DFT (r2SCAN) gives NbNi$_{4}$As$_{2}$ in #136 a real part of the dielectric constant at a wavelength of 633 nm of 1.8 and an absorptive part ε$_{2}$ of the complex permittivity for 633 nm light of 20.
DFT (r2SCAN) gives GaTaSe$_{2}$ in #187 a real part of the dielectric constant at a wavelength of 633 nm of 9.8 and an absorptive part ε$_{2}$ of the complex permittivity for 633 nm light of 9.2.
DFT (r2SCAN) gives CrB-type NbB a real part of the dielectric constant at a wavelength of 633 nm of -0.50 and an absorptive part ε$_{2}$ of the complex permittivity for 633 nm light of 22.
DFT (r2SCAN) gives Ag$_{3}$Zr$_{3}$S$_{8}$ in #166 a real part of the dielectric constant at a wavelength of 633 nm of 9.6 and an absorptive part ε$_{2}$ of the complex permittivity for 633 nm light of 4.7.
DFT (r2SCAN) predicts that CaPd$_{2}$Ga$_{3}$ in #191 has a real part of the dielectric constant at a wavelength of 633 nm of -8.2 and an absorptive part ε$_{2}$ of the complex permittivity for 633 nm light of 9.4.
DFT (r2SCAN) predicts that HfZr$_{5}$C$_{4}$ in #12 has a real part of the dielectric constant at a wavelength of 633 nm of -0.52 and an absorptive part ε$_{2}$ of the complex permittivity for 633 nm light of 13.
DFT (r2SCAN) predicts that AuTi$_{3}$S$_{6}$ in #148 has a real part of the dielectric constant at a wavelength of 633 nm of 6.1 and an absorptive part ε$_{2}$ of the complex permittivity for 633 nm light of 8.2.
DFT (r2SCAN) gives Ca3Rh4Sb4 in Immm a real part of the dielectric constant at a wavelength of 633 nm of 3.1 and an absorptive part ε$_{2}$ of the complex permittivity for 633 nm light of 14.
r²SCAN+rVV10 gives Ag$_{2}$HgGeTe$_{2}$Se$_{2}$ in #42 a real part of the dielectric constant at a wavelength of 633 nm of 7.5 and an absorptive part ε$_{2}$ of the complex permittivity for 633 nm light of 7.9.
DFT (r2SCAN) gives PrFeGe3 in I4mm a real part of the dielectric constant at a wavelength of 633 nm of 5.5 and an absorptive part ε$_{2}$ of the complex permittivity for 633 nm light of 27.
DFT (r2SCAN) gives Y$_{2}$NiCu$_{3}$Al$_{4}$ in #115 a real part of the dielectric constant at a wavelength of 633 nm of -8.2 and an absorptive part ε$_{2}$ of the complex permittivity for 633 nm light of 8.4.
DFT (r2SCAN) gives SrRu$_{2}$Ga$_{2}$C in #123 a real part of the dielectric constant at a wavelength of 633 nm of -0.61 and an absorptive part ε$_{2}$ of the complex permittivity for 633 nm light of 18.
DFT (r2SCAN) predicts that Y$_{3}$Pd$_{4}$As$_{4}$ in #71 has a real part of the dielectric constant at a wavelength of 633 nm of 9.3 and an absorptive part ε$_{2}$ of the complex permittivity for 633 nm light of 13.
DFT (r2SCAN) predicts that SrCu2Sb2 in P4/nmm has a real part of the dielectric constant at a wavelength of 633 nm of 9.9 and an absorptive part ε$_{2}$ of the complex permittivity for 633 nm light of 5.2.
r²SCAN+rVV10 predicts that trigonal PtBi$_{2}$ in #157 has a real part of the dielectric constant at a wavelength of 633 nm of -2.8 and an absorptive part ε$_{2}$ of the complex permittivity for 633 nm light of 33.
DFT (r2SCAN) gives Pd$_{3}$S$_{8}$ in #148 a real part of the dielectric constant at a wavelength of 633 nm of -3.5 and an absorptive part ε$_{2}$ of the complex permittivity for 633 nm light of 5.4.